DFT results

Task: estimate the DFT (r2SCAN) result for LiCoGa5 (P4/mmm).
Answer: permittivity at 633 nm (ε1) -5.6 and permittivity at 633 nm (ε2) 29

Task: estimate the DFT (r2SCAN) result for Sr4Pd3Pt (Pmm2).
Answer: permittivity at 633 nm (ε1) -0.12 and permittivity at 633 nm (ε2) 11

Q: What does DFT (r2SCAN) give for Mg4In3Sn2 (P-1, No. 2)?
A: The permittivity at 633 nm (ε1) is -29 and the permittivity at 633 nm (ε2) is 27.

Q: What does DFT (r2SCAN) give for CaMg2Sn3 (Cmmm, No. 65)?
A: The permittivity at 633 nm (ε1) is -9.4 and the permittivity at 633 nm (ε2) is 16.

Q: What does DFT (r2SCAN) give for Ca2Pt7Si12 (P-3, No. 147)?
A: The permittivity at 633 nm (ε1) is 5.7 and the permittivity at 633 nm (ε2) is 20.

Q: What does DFT (r2SCAN) give for Sr3Ni2As3 (Cmcm, No. 63)?
A: The permittivity at 633 nm (ε1) is 2.1 and the permittivity at 633 nm (ε2) is 14.

Task: estimate the r2SCAN+rVV10 result for Na3Sr2YbBiAs2 (Amm2, No. 38).
Answer: permittivity at 633 nm (ε1) 12 and permittivity at 633 nm (ε2) 2.4

Task: estimate the DFT (r2SCAN) result for Mg8Pd2Al (C2/m).
Answer: permittivity at 633 nm (ε1) -26 and permittivity at 633 nm (ε2) 14

Task: estimate the DFT (r2SCAN) result for CoNiCuSi (F-43m, No. 216).
Answer: permittivity at 633 nm (ε1) -7.2 and permittivity at 633 nm (ε2) 15

Task: estimate the DFT (r2SCAN) result for Pt2SnSb3 (Pm, No. 6).
Answer: permittivity at 633 nm (ε1) 13 and permittivity at 633 nm (ε2) 23

Q: What does DFT (r2SCAN) give for Ca2Co3Ir2B4 (Fmmm, No. 69)?
A: The permittivity at 633 nm (ε1) is 0.16 and the permittivity at 633 nm (ε2) is 20.

Task: estimate the DFT (r2SCAN) result for Pt2AgSn (Fm-3m, No. 225).
Answer: permittivity at 633 nm (ε1) -4.8 and permittivity at 633 nm (ε2) 8.0

Task: estimate the DFT (r2SCAN) result for Ba2Pt2Sn (Immm).
Answer: permittivity at 633 nm (ε1) 1.2 and permittivity at 633 nm (ε2) 17

Q: What does r2SCAN+rVV10 give for AgTe2S (Cm, No. 8)?
A: The permittivity at 633 nm (ε1) is 1.5 and the permittivity at 633 nm (ε2) is 21.

Q: What does DFT (r2SCAN) give for Cu4Ag (Pmmn, No. 59)?
A: The permittivity at 633 nm (ε1) is -11 and the permittivity at 633 nm (ε2) is 7.1.

Q: What does DFT (r2SCAN) give for Ru2MnGe (Fm-3m)?
A: The permittivity at 633 nm (ε1) is 13 and the permittivity at 633 nm (ε2) is 25.

Q: What does DFT (r2SCAN) give for Ti5Zn2Ga5 (C2/m, No. 12)?
A: The permittivity at 633 nm (ε1) is 2.9 and the permittivity at 633 nm (ε2) is 21.

Q: What does DFT (r2SCAN) give for Hf3TiAs2P2 (P3m1, No. 156)?
A: The permittivity at 633 nm (ε1) is 4.2 and the permittivity at 633 nm (ε2) is 18.

Task: estimate the DFT (r2SCAN) result for LiLaGe2 (Pnma, No. 62).
Answer: permittivity at 633 nm (ε1) 12 and permittivity at 633 nm (ε2) 16

Q: What does DFT (r2SCAN) give for Sr5Pd3 (I4/mcm, No. 140)?
A: The permittivity at 633 nm (ε1) is -3.9 and the permittivity at 633 nm (ε2) is 11.

Task: estimate the DFT (r2SCAN) result for La2MgAg (P4/mmm, No. 123).
Answer: permittivity at 633 nm (ε1) -6.7 and permittivity at 633 nm (ε2) 15

Q: What does DFT (r2SCAN) give for LaCoC2 (P4_1, No. 76)?
A: The permittivity at 633 nm (ε1) is 7.9 and the permittivity at 633 nm (ε2) is 21.

Q: What does DFT (r2SCAN) give for Ni5Cu4 (I4/mmm, No. 139)?
A: The permittivity at 633 nm (ε1) is -11 and the permittivity at 633 nm (ε2) is 17.

Task: estimate the DFT (r2SCAN) result for La6CN3F2 (C2/m, No. 12).
Answer: permittivity at 633 nm (ε1) 0.16 and permittivity at 633 nm (ε2) 3.3